Computed values

formula & space group & functional & remark & result \\
\hline
Si$_2$GeC & #115 & PET-OMAD-S (machine-learned potential) & - & volume of the unit cell (Z = 1) 59.91 Å³ \\
HfOsAs & #157 & r2SCAN+rVV10 & - & volume of the unit cell (9 atoms) 145.3 Å³ \\
La$_2$Co$_3$ & #164 & r2SCAN+rVV10 & - & volume of the unit cell (Z = 1) 113.7 Å³ \\
La$_{13}$Bi$_{11}$O$_{24}$Se$_{12}$ & #38 & HSE06 & - & volume of the unit cell 2335 Å³; number of formula units Z 2 \\
Sc2OsNi & P4/mmm & PBEsol & - & volume of the unit cell (4 atoms) 62.68 Å³ \\
ordered Si$_{0.375}$Ge$_{0.625}$ & #215 & MACE-MPA-0 (machine-learned potential) & - & volume of the unit cell (8 atoms) 176.4 Å³ \\
ordered Zr$_{0.25}$Ti$_{0.75}$N & #12 & PET-MAD-S 1.6 (machine-learned potential) & - & volume of the unit cell 163.8 Å³; number of atoms in the cell 16 \\
IrPtAl$_2$ & #225 & MS1 & - & volume of the unit cell 221.1 Å³; number of formula units Z 4 \\
Zr$_3$N$_2$ & #167 & PBEsol & - & volume of the unit cell (hexagonal axes) 422.9 Å³; number of formula units Z 6 \\
Ga$_3$As$_2$N & #9 & PBEsol & - & volume of the unit cell 434.5 Å³; number of atoms in the cell 24; volume per atom 18.10 Å³ \\
zinc iodide & #164 & LDA & - & volume of the unit cell 89.22 Å³; number of formula units Z 1 \\
LuRh$_3$B$_2$ & #191 & SOGGA & - & volume of the unit cell 75.51 Å³; number of atoms in the cell 6 \\
ilmenite-type TlSbO$_3$ & #148 & r2SCAN+rVV10 & - & volume of the unit cell (hexagonal axes, Z = 6) 516.9 Å³; volume per atom 17.23 Å³ \\
vanadium monoselenide & #194 & PBE & not the ground state & volume of the unit cell (4 atoms) 71.44 Å³ \\
TaPt$_2$Te$_6$ & #12 & PBEsol & - & volume of the unit cell 463.7 Å³; number of atoms in the cell 18 \\
rock-salt lithium chloride & #225 & HSE06 & - & volume of the unit cell (8 atoms) 133.6 Å³ \\
CaZnCl$_4$ & #88 & r2SCAN & - & volume of the unit cell (24 atoms) 561.1 Å³; volume per atom 23.38 Å³ \\
FeNi2Ge2As & Pnma & r2SCAN & - & volume of the unit cell 327.6 Å³; number of formula units Z 4 \\
ordered In$_{0.5}$Ga$_{1.5}$PBi & #38 & LDA & - & volume of the unit cell (16 atoms) 419.3 Å³; volume per atom 26.20 Å³ \\
CsMgH$_3$ & #166 & r2SCAN & - & volume of the unit cell (hexagonal axes, 45 atoms) 746.5 Å³; volume per atom 16.59 Å³ \\
TlI3 & Pnma & r2SCAN+rVV10 & - & volume of the unit cell 630.6 Å³; number of formula units Z 4 \\
Cd$_4$HgZnS$_6$ & #8 & PBE & - & volume of the unit cell (24 atoms) 604.0 Å³; volume per atom 25.16 Å³ \\
Cs$_2$MoOCl$_5$ & #107 & HSE06 & - & volume of the unit cell (Z = 2) 570.1 Å³ \\
La2CCl2 & P-3m1 & r2SCAN+D3(BJ) & - & volume of the unit cell (5 atoms) 130.3 Å³ \\
Ga$_2$Al$_4$P$_3$As$_3$ & #6 & GFN1-xTB (tight binding) & - & volume of the unit cell 263.3 Å³; number of formula units Z 1; volume per atom 21.95 Å³ \\
Sr6SnPbO2 & Fm-3m & PBEsol+D3(BJ) & - & volume of the unit cell 1025 Å³; number of formula units Z 4 \\
CdPt$_2$Se$_3$ & #164 & r2SCAN & - & volume of the unit cell 253.9 Å³; number of formula units Z 2 \\
MgNbPt2 & Cmmm & LDA & - & volume of the unit cell (Z = 2) 122.6 Å³ \\
CaCdGe & #189 & r2SCAN & - & volume of the unit cell 206.6 Å³; number of atoms in the cell 9 \\
Pm$_2$InTe & #63 & r2SCAN+rVV10 & - & volume of the unit cell 487.2 Å³; number of formula units Z 4 \\
NbWO$_4$ & #65 & r2SCAN & - & volume of the unit cell (12 atoms) 136.8 Å³ \\
Ra$_4$Mg$_4$Sb$_3$PH$_4$ & #156 & PBEsol & - & volume of the unit cell (Z = 1) 400.9 Å³; volume per atom 25.06 Å³ \\